Calculated properties

## ScMnO$_{3}$ (space group P2$_{1}$/c, No. 14)
r2SCAN+U results
second-order elastic constant C$_{44}$: 88.4 GPa
second-order elastic constant C$_{55}$: 85.9 GPa
second-order elastic constant C$_{66}$: 47.6 GPa
second-order elastic constant C$_{15}$: -37.1 GPa
second-order elastic constant C$_{25}$: -11.8 GPa
second-order elastic constant C$_{35}$: -28.3 GPa

## Rh2NiSb (space group P4/mmm)
r2SCAN meta-GGA results
average volume per atom: 14.4 Å3/atom

## ZrMnF$_{6}$ (space group R$\bar{3}$, No. 148)
HSE06 hybrid DFT results
ion-clamped dielectric constant: 2.06
optical refractive index: 1.44
birefringence δ: 0.005
below-gap reflectance: 0.032
electronic dipole polarizability: 8.22 Å³ per formula unit

## ordered Cs$_{0.25}$Rb$_{0.75}$Au (space group Pmm2, No. 25)
HSE06 hybrid DFT results
theoretical direct band gap: 0.24 eV
theoretical band gap with SOC: 0.25 eV

## BeBaSiO$_{4}$ (space group Cm, No. 8)
HSE06 hybrid DFT results
ion-clamped dielectric constant: 2.75
optical refractive index: 1.66
birefringence δ: 0.025
below-gap reflectance: 0.061
electronic dipole polarizability: 8.41 Å³ per formula unit

## K2UZrO6 (space group Fm-3m)
r2SCAN meta-GGA results
potassium 3p occupation number per atom: 6.0
band center ε_3p − E$_{VBM}$ of occupied K states: -11.42 eV
uranium 6d occupation number per atom: 1.8
band center ε_6d − E$_{VBM}$ of occupied U states: -2.85 eV
uranium 5f occupation number per atom: 2.4
band center ε_5f − E$_{VBM}$ of occupied U states: -1.75 eV

## YKGeCl$_{6}$ (space group P$\bar{3}$1c, No. 163)
r2SCAN+rVV10 results
principal EFG component V$_{zz}$ at the K site: -0.016 ×10²¹ V/m²
EFG asymmetry (K): 0.00
K NQCC (absolute value): 0.023 MHz
highest-frequency K NQR line: 0.011 MHz
principal EFG component V$_{zz}$ at the Y site: 0.77 ×10²¹ V/m²
EFG asymmetry (Y): 0.00

## SnCdZn2O4 (space group P3m1)
r2SCAN meta-GGA results
theoretical density: 6.106 g/cm3
average nearest-neighbor distance: 2.075 Å
a-axis length: 3.373 Å
lattice parameter c: 11.76 Å
⟨d⟩ from the Sn site to its 4 NNs: 2.310 Å

## CrNb$_{5}$ (space group Cmmm, No. 65), -2.4% (010) biaxial strain
r2SCAN meta-GGA results
maximum first-shell Cr–neighbour separation r$_{max}$: 2.789 Å
strain component in the direction normal to (010): 3.917 %

## PbTeO$_{3}$ (space group P4$_{1}$, No. 76)
r2SCAN meta-GGA results
powder SHG coefficient: 1.03 pm/V
largest nonlinear optical coefficient d with fundamental and second harmonic polarised in the same direction: 1.22 pm/V
Miller's rule coefficient Δ: 0.017 pm/V

## Pt$_{4}$Sr$_{2}$Ge$_{3}$Sb (space group P$\bar{4}$m2, No. 115)
r2SCAN meta-GGA results
product of resistivity and electron mean free path along the least favourable axis: 68.4 ×10⁻¹⁶ Ω m²

## AlB2-type ScB2 (space group P6/mmm), +0.8% biaxial strain in the (0001) plane
DFT (PBEsol) results
lowest q = 0 optical phonon frequency ν$_{opt}$ (minus sign if imaginary): 424.6 cm^-1

## NbHfAs (space group Pnma, No. 62)
r2SCAN meta-GGA results
mean imaginary part of the interband dielectric function from 800 to 2500 nm: 34

## YLi$_{2}$NaSb$_{2}$ (space group P$\bar{3}$m1, No. 164)
r2SCAN meta-GGA results
electron effective mass: 0.48 m0

## InBi$_{3}$S$_{6}$ (space group Cmc2$_{1}$, No. 36)
r2SCAN with spin–orbit coupling results
remark: The undoped crystal's own electrons and holes change the coefficient by 10 μV/K or more up to 10¹⁸ per cm³ at 900 K, and the second set's often at heavier doping and lower temperature too. Those values hang on the gap, and on giving electrons and holes the same relaxation time. r2SCAN usually makes a gap too narrow. HSE06 gives these bands a gap of 1.46 eV
conductivity-to-relaxation-time ratio (undoped, a direction, 600 K): 0.00020 ×10¹⁸ per Ω m s
conductivity-to-relaxation-time ratio (undoped, a direction, 900 K): 0.013 ×10¹⁸ per Ω m s
intrinsic electrical conductivity in the b direction divided by the relaxation time at 600 K: 0.00011 ×10¹⁸ per Ω m s
intrinsic electrical conductivity in the b direction divided by the relaxation time at 900 K: 0.0069 ×10¹⁸ per Ω m s
conductivity-to-relaxation-time ratio (undoped, c direction, 600 K): 0.00018 ×10¹⁸ per Ω m s
conductivity-to-relaxation-time ratio (undoped, c direction, 900 K): 0.013 ×10¹⁸ per Ω m s

## (311)-oriented Pd$_{5}$Te$_{2}$ surface (space group C2/c, No. 15)
r2SCAN meta-GGA results
work function Φ: 4.74 eV

## InCuCsBr$_{6}$ (space group P1, No. 1)
r2SCAN+rVV10 results
density-of-states mass of conduction electrons: 13 m0
electron effective density of states (Nc) at 300 K: 1.2e+21 cm^-3
CB1–CB2 separation within the CBM spin channel: 1.90 eV
effective mass of a hole (m*$_{h}$): 7.9 m0
m$_{h}$* (DOS): 11 m0
300 K effective density of valence-band states N$_{V}$: 9.4e+20 cm^-3

## Au6In (space group P4/mmm)
r2SCAN meta-GGA results
theoretical band gap with SOC: 0.00 eV

## orthorhombic Cl3 Rb1 Sr1 (space group Pnma), n-type conduction
r2SCAN with spin–orbit coupling results
highest power factor normalised by the relaxation time at 300 K: 2.7 ×10¹⁰ W/(m K² s)
highest power factor normalised by the relaxation time at 600 K: 7.4 ×10¹⁰ W/(m K² s)
highest power factor normalised by the relaxation time at 900 K: 13 ×10¹⁰ W/(m K² s)

## RhCa$_{2}$F$_{8}$ (space group C2/m, No. 12)
r2SCAN meta-GGA results
saturation magnetization: 0.079 T

## Sr2Pd3AgBi4 (space group P-4m2)
r2SCAN+rVV10 results
theoretical density: 9.30 g/cm3

## Sn$_{2}$MnBaSe$_{4}$ (space group Cmcm, No. 63)
r2SCAN+rVV10 shifted to the HSE06 gap results
index of refraction for a-polarized light (589 nm): 4.17
real part of the refractive index for E ∥ b at 589 nm: 3.94
real part of the refractive index for E ∥ c at 589 nm: 3.70

## AgSn2Sb (space group R-3m)
r2SCAN+rVV10 results
mean Bader effective charge Q$_{B}$ of Ag: -0.33 e
mean Bader effective charge Q$_{B}$ of Sn: 0.34 e
mean Bader effective charge Q$_{B}$ of Sb: -0.34 e

## C$_{20}$H$_{10}$N$_{4}$O$_{2}$ (space group P$\bar{1}$, No. 2)
r2SCAN+rVV10 results
theoretical direct band gap: 1.32 eV

## Al$_{2}$AuAgLa$_{8}$ (space group I4/mmm, No. 139)
DFT (PBEsol) results
lowest q = 0 optical phonon frequency ν$_{opt}$ (minus sign if imaginary): 37.52 cm^-1

## Co$_{3}$Ru$_{3}$Mo$_{2}$ (space group P$\bar{6}$m2, No. 187), Nb at the Mo position ($\mathrm{Nb_{Mo}}$) (site 2 of 2), substitution level 1/6
AM05 results
remark: doubtful: it includes the strain energy of another functional's geometry
ΔE$_{sub}$: -0.24 eV

## monoclinic Ga$_{2}$O$_{3}$, Be at the Ga position adjacent to Sn at the Ga position ($\mathrm{Be_{Ga}}$–$\mathrm{Sn_{Ga}}$)
HSE06 hybrid DFT results
pairing energy (Fermi level at the host's own trapped hole's level, energy released on pairing): -0.18 eV
pairing energy (E$_{F}$ = E$_{v}$ + E$_{g}$/2, energy released on pairing): 0.51 eV
pairing energy (n-type limit, E$_{F}$ = E$_{c}$, energy released on pairing): 0.51 eV
pairing energy (neutral defects, energy released on pairing): 3.50 eV

## (101)-oriented Al$_{8}$Zn$_{3}$Mo$_{4}$Si surface (space group P4/mmm, No. 123)
r2SCAN meta-GGA results
specific surface energy: 1.47 J/m^2

## Y4NiGa12 (space group Im-3m)
r2SCAN meta-GGA results
real part of the dielectric constant at a wavelength of 633 nm: -6.1
absorptive part ε$_{2}$ of the complex permittivity for 633 nm light: 34

## Sn$_{6}$Rh$_{4}$Y (space group I$\bar{4}$2m, No. 121)
r2SCAN meta-GGA results
theoretical band gap with SOC: 0.00 eV

## glassy Hf$_{18.18}$N$_{18.18}$O$_{45.45}$Si$_{18.18}$, Zn at the Si position ($\mathrm{Zn_{Si}}$)
HSE06 hybrid DFT results
remark: this method failed its lab check in oxides; a learned potential made the glass
CTL standard deviation across sites, (0/-1), relative to E$_{VBM}$: 0.32 eV
CTL standard deviation across sites, (-1/-2), relative to E$_{VBM}$: 0.42 eV
CTL standard deviation across sites, (0/-2), relative to E$_{VBM}$: 0.36 eV

## In3(PO4)2 (space group I-43d)
r2SCAN meta-GGA results
G-modulus: 23.6 GPa
Young's modulus: 64.1 GPa
Poisson ratio (ν): 0.36
theoretical density: 5.10 g/cm3
bulk modulus (K): 74.5 GPa
universal anisotropy index A^U: 0.73
experiment: In3(PO4)2 (cubic): density 5.12 g/cm³ (calculated from X-ray cell)